r²SCAN predicts that CsRbKCrF6 (F-43m) (remark: another spin order may be lower) has a magnetic moment per formula unit of 3.0 μB.

r²SCAN predicts that Ca2TiS4 (Cmm2, no. 35) has a magnetic moment per formula unit of 0.00 μB.

WC predicts that NbV3O8 (Cmmm, no. 65) has a magnetic moment per formula unit of 3.99 μB.

r²SCAN predicts that Sc2CoAs2 (P63/mmc) has a magnetic moment per formula unit of 0.00 μB.

optB86b-vdW gives Cu2Sb-type manganese aluminum germanide a magnetic moment per formula unit of 1.76 μB.

r²SCAN gives Mg3Cu2Sn3 (Amm2, no. 38) a magnetic moment per formula unit of 0.00 μB.

r²SCAN predicts that CdIn2GeN4 (I-42m, no. 121) has a magnetic moment per formula unit of 0.00 μB.

r²SCAN predicts that KNaCo4Se4 (C2/m, no. 12) (remark: another spin order may be lower) has a magnetic moment per formula unit of 8.58 μB.

r2SCAN+U gives TiVO4 (C2, no. 5) a magnetic moment per formula unit of 1.00 μB.

r²SCAN gives La2FeIr3 (R-3m) a magnetic moment per formula unit of 0.00 μB.

BEEF-vdW predicts that PrNi5 (P6/mmm, no. 191) (remark: 4f moments left out) has a magnetic moment per formula unit of 1.55 μB.

PBE+U predicts that Mn3OF5 (C2/m) (remark: other calculations of this phase find no net moment) has a magnetic moment per formula unit of 14.00 μB.